Computed values

HSE06 hybrid DFT gives an Al vacancy in chalcopyrite GaAlAs2 (remark: further charges may be stable) a (+/-) defect level above the top of the valence band of 0.77 eV, a (+/-) defect level below the bottom of the conduction band of 1.31 eV, a (-/2-) defect level above the top of the valence band of 0.79 eV, a (-/2-) defect level below the bottom of the conduction band of 1.28 eV, a (2-/3-) defect level above the top of the valence band of 1.26 eV and a (2-/3-) defect level below the bottom of the conduction band of 0.82 eV.